Calculated properties

Q: What does r2SCAN+rVV10 give for K4IBr3 (Cmmm)?
A: The electrons per atom (filled shells, K 3p) is 6.0, the band centre from the valence band top (filled shells, K 3p) is -11.99 eV, the electrons per atom (filled shells, I 5p) is 5.7, the band centre from the valence band top (filled shells, I 5p) is -0.47 eV, the electrons per atom (filled shells, Br 4p) is 5.8 and the band centre from the valence band top (filled shells, Br 4p) is -0.99 eV.

Q: What does r2SCAN give for Zn$_2$K$_2$TeO$_6$ (C2/m, #12)?
A: The electrons per atom (filled shells, Te 5p) is 1.3, the band centre from the valence band top (filled shells, Te 5p) is -5.24 eV, the electrons per atom (filled shells, O 2p) is 5.2 and the band centre from the valence band top (filled shells, O 2p) is -2.49 eV.

Task: estimate the r2SCAN+U result for ScFeBa$_2$O$_5$ (P2$_1$/m, #11).
Answer: electrons per atom (filled shells, Ba 5p) 5.9, band centre from the valence band top (filled shells, Ba 5p) -11.15 eV, electrons per atom (filled shells, Fe 3d) 5.8, band centre from the valence band top (filled shells, Fe 3d) -5.00 eV, electrons per atom (filled shells, Sc 3d) 1.2 and band centre from the valence band top (filled shells, Sc 3d) -2.49 eV

Q: What does r2SCAN+rVV10 give for KRbSiSe$_3$ (C2/m, #12)?
A: The electrons per atom (filled shells, Rb 4p) is 6.0, the band centre from the valence band top (filled shells, Rb 4p) is -10.32 eV, the electrons per atom (filled shells, K 3p) is 6.0, the band centre from the valence band top (filled shells, K 3p) is -13.18 eV, the electrons per atom (filled shells, Si 3p) is 2.3 and the electrons per atom (filled shells, Se 4p) is 4.8.

Task: estimate the r2SCAN+rVV10 result for In$_2$CuTe$_4$ (C2/m, #12).
Answer: electrons per atom (filled shells, Cu 3d) 9.7, band centre from the Fermi level (filled shells, Cu 3d) -2.81 eV, electrons per atom (filled shells, In 5s) 1.2, band centre from the Fermi level (filled shells, In 5s) -6.13 eV, electrons per atom (filled shells, In 5p) 1.7 and electrons per atom (filled shells, Te 5s) 1.8

Task: estimate the r2SCAN+rVV10 result for AuCuRb$_2$Br$_2$Cl$_4$ (I4/mmm, #139).
Answer: electrons per atom (filled shells, Rb 4p) 6.0, band centre from the valence band top (filled shells, Rb 4p) -10.20 eV, electrons per atom (filled shells, Cu 3d) 9.6, band centre from the valence band top (filled shells, Cu 3d) -1.83 eV, electrons per atom (filled shells, Au 5d) 9.2 and band centre from the valence band top (filled shells, Au 5d) -4.27 eV

Task: estimate the r2SCAN result for PdCo$_4$Zr (F$\bar{4}$3m, #216).
Answer: electrons per atom (filled shells, Zr 4d) 3.2, band centre from the Fermi level (filled shells, Zr 4d) -2.71 eV, electrons per atom (filled shells, Co 3d) 7.7, band centre from the Fermi level (filled shells, Co 3d) -2.86 eV, electrons per atom (filled shells, Pd 4d) 9.3 and band centre from the Fermi level (filled shells, Pd 4d) -3.31 eV

Q: What does r2SCAN+U give for CoNiCa$_2$Si$_4$O$_{12}$ (C2, #5)?
A: The electrons per atom (filled shells, Ni 3d) is 8.2, the band centre from the valence band top (filled shells, Ni 3d) is -2.63 eV, the electrons per atom (filled shells, Co 3d) is 7.2, the band centre from the valence band top (filled shells, Co 3d) is -2.14 eV, the electrons per atom (filled shells, Si 3p) is 0.9 and the band centre from the valence band top (filled shells, Si 3p) is -5.52 eV.

Q: What does r2SCAN give for La2Ni3IrAs4 (P-4m2)?
A: The electrons per atom (filled shells, La 5d) is 2.3, the electrons per atom (filled shells, La 4f) is 0.2, the band centre from the Fermi level (filled shells, La 4f) is -2.08 eV, the electrons per atom (filled shells, Ni 3d) is 8.8, the band centre from the Fermi level (filled shells, Ni 3d) is -2.42 eV and the electrons per atom (filled shells, Ir 5d) is 8.0.

Task: estimate the r2SCAN result for rock salt HoS.
Answer: electrons per atom (filled shells, Ho 5d) 2.3, electrons per atom (filled shells, S 3p) 4.6 and band centre from the Fermi level (filled shells, S 3p) -5.72 eV

Task: estimate the r2SCAN result for Pt$_2$NiLa (R$\bar{3}$m, #166).
Answer: electrons per atom (filled shells, Pt 5d) 8.9 and band centre from the Fermi level (filled shells, Pt 5d) -3.68 eV

Q: What does r2SCAN give for TaLi$_6$KO$_6$ (R$\bar{3}$m, #166)?
A: The electrons per atom (filled shells, K 3p) is 5.9, the band centre from the valence band top (filled shells, K 3p) is -12.80 eV, the electrons per atom (filled shells, Ta 5d) is 2.4, the band centre from the valence band top (filled shells, Ta 5d) is -3.25 eV, the electrons per atom (filled shells, O 2p) is 5.2 and the band centre from the valence band top (filled shells, O 2p) is -1.73 eV.

Q: What does r2SCAN give for BePt$_4$Ce$_2$Si$_3$ (P$\bar{4}$m2, #115)?
A: The electrons per atom (filled shells, Ce 5d) is 2.3, the band centre from the Fermi level (filled shells, Ce 5d) is -2.91 eV, the electrons per atom (filled shells, Ce 4f) is 1.1, the band centre from the Fermi level (filled shells, Ce 4f) is -0.44 eV, the electrons per atom (filled shells, Pt 5d) is 8.9 and the band centre from the Fermi level (filled shells, Pt 5d) is -4.22 eV.

Q: What does r2SCAN+rVV10 give for C$_7$H$_6$BrNO (P2$_1$/c, #14)?
A: The electrons per atom (filled shells, N 2p) is 3.2, the band centre from the valence band top (filled shells, N 2p) is -4.44 eV, the electrons per atom (filled shells, Br 4p) is 5.0 and the band centre from the valence band top (filled shells, Br 4p) is -2.47 eV.

Q: What does r2SCAN+rVV10 give for RhPdTe$_4$ (P2/m, #10)?
A: The electrons per atom (filled shells, Te 5p) is 4.1 and the band centre from the Fermi level (filled shells, Te 5p) is -3.30 eV.

Task: estimate the r2SCAN+U result for Ni1 O6 Te1 Ti1 (P-31c, trigonal).
Answer: electrons per atom (filled shells, Ni 3d) 8.2, band centre from the valence band top (filled shells, Ni 3d) -2.52 eV, electrons per atom (filled shells, Ti 3d) 1.8, band centre from the valence band top (filled shells, Ti 3d) -3.21 eV, electrons per atom (filled shells, Te 5s) 0.7 and band centre from the valence band top (filled shells, Te 5s) -9.40 eV

Task: estimate the r2SCAN result for In$_3$Pt$_2$ScY$_2$ (Amm2, #38).
Answer: electrons per atom (filled shells, Y 4d) 2.1, band centre from the Fermi level (filled shells, Y 4d) -2.65 eV, electrons per atom (filled shells, Sc 3d) 1.7, band centre from the Fermi level (filled shells, Sc 3d) -2.34 eV, electrons per atom (filled shells, Pt 5d) 9.0 and band centre from the Fermi level (filled shells, Pt 5d) -3.56 eV

Task: estimate the r2SCAN+U result for Ni$_2$SrO$_4$ (P2$_1$/m, #11).
Answer: electrons per atom (filled shells, Ni 3d) 8.1, band centre from the valence band top (filled shells, Ni 3d) -3.80 eV, electrons per atom (filled shells, O 2p) 5.1 and band centre from the valence band top (filled shells, O 2p) -3.42 eV

Task: estimate the r2SCAN result for Pd8AuSn6 (R-3).
Answer: electrons per atom (filled shells, Pd 4d) 9.4, band centre from the Fermi level (filled shells, Pd 4d) -3.18 eV, electrons per atom (filled shells, Au 5d) 9.7, band centre from the Fermi level (filled shells, Au 5d) -4.38 eV, electrons per atom (filled shells, Sn 5s) 1.4 and band centre from the Fermi level (filled shells, Sn 5s) -7.65 eV

Task: estimate the r2SCAN result for Ba3Rh2Zn4 (C2/m).
Answer: electrons per atom (filled shells, Ba 5p) 6.0, band centre from the Fermi level (filled shells, Ba 5p) -13.80 eV, electrons per atom (filled shells, Rh 4d) 9.0, band centre from the Fermi level (filled shells, Rh 4d) -1.78 eV, electrons per atom (filled shells, Zn 3d) 10 and band centre from the Fermi level (filled shells, Zn 3d) -7.42 eV

Q: What does r2SCAN give for Ir2VSi (P4/mmm)?
A: The electrons per atom (filled shells, Ir 5d) is 8.0, the band centre from the Fermi level (filled shells, Ir 5d) is -3.92 eV, the electrons per atom (filled shells, V 3d) is 3.8, the band centre from the Fermi level (filled shells, V 3d) is -1.88 eV, the electrons per atom (filled shells, Si 3p) is 2.8 and the band centre from the Fermi level (filled shells, Si 3p) is -6.26 eV.

Task: estimate the r2SCAN+U result for pyroxmangite (MnSiO$_3$).
Answer: electrons per atom (filled shells, Mn 3d) 5.2, band centre from the valence band top (filled shells, Mn 3d) -2.39 eV, electrons per atom (filled shells, Si 3p) 0.9, band centre from the valence band top (filled shells, Si 3p) -5.97 eV, electrons per atom (filled shells, O 2p) 5.2 and band centre from the valence band top (filled shells, O 2p) -4.30 eV

Task: estimate the r2SCAN+rVV10 result for PdAg$_2$K$_3$Cl$_9$ (P$\bar{3}$m1, #164).
Answer: electrons per atom (filled shells, Cl 3p) 5.5 and band centre from the Fermi level (filled shells, Cl 3p) -2.77 eV

Task: estimate the r2SCAN result for ScEuGe (I4/mmm, #139).
Answer: electrons per atom (filled shells, Eu 5d) 1.5, band centre from the Fermi level (filled shells, Eu 5d) -2.20 eV, electrons per atom (filled shells, Eu 4f) 6.8, band centre from the Fermi level (filled shells, Eu 4f) -0.30 eV, electrons per atom (filled shells, Sc 3d) 1.7 and band centre from the Fermi level (filled shells, Sc 3d) -1.52 eV